HgC4N2H4Br2 [C2/m], holes in the valence band by r2SCAN+SOC -> Seebeck coefficient at 900 K (doping 1e+18 per cm³) 739 μV/K, Seebeck coefficient at 900 K (doping 1e+19 per cm³) 541 μV/K, Seebeck coefficient at 900 K (doping 1e+20 per cm³) 342 μV/K, Seebeck coefficient at 900 K (doping 1e+21 per cm³) 144 μV/K
CeGaSn2Cl8 [P-1] by r2SCAN+U -> site moments (Ce) 1.00 μB